Computed values

Q: What does r²SCAN+rVV10 with HSE06 band edges give for a film of cubic YRh2(100) on orthorhombic LiC(011) (remark: this method failed a lab check: a barrier's change between two metals on one substrate)?
A: The electron barrier is 1.20 eV and the hole barrier is 3.44 eV.

Task: estimate the r²SCAN with HSE06 band edges result for TiC on 6H-SiC(0001) (remark: this method failed its lab check).
Answer: electron barrier 0.89 eV and hole barrier 2.02 eV

Q: What does r²SCAN+rVV10 with HSE06 band edges give for a film of trigonal HfTe2(0001) on monoclinic Bi2In4S9(101) (remark: this method failed a lab check: a barrier's change between two metals on one substrate)?
A: The electron barrier is 1.66 eV and the hole barrier is 0.65 eV.

Task: estimate the r²SCAN+rVV10 with HSE06 band edges result for a film of rhombohedral NiS(11-20) on cubic MgO(100) (remark: this method failed a lab check: a barrier's change between two metals on one substrate).
Answer: electron barrier 5.15 eV and hole barrier 1.54 eV